triclinic C2H7CeO8S (#2) by r2SCAN+rVV10 => theoretical direct gap E_g^dir 1.03 eV
triclinic C12H18Cd3N12O2S4 (#2) by r2SCAN+rVV10 => theoretical direct gap E_g^dir 3.81 eV